When Ag₂STe₂ in C2/m, No. 12 (-1.5% uniaxial strain parallel to [010]) is calculated with DFT-r2SCAN, the largest S–ligand distance in the first coordination shell is 2.688 Å and the mean transverse normal strain is 0.576 %.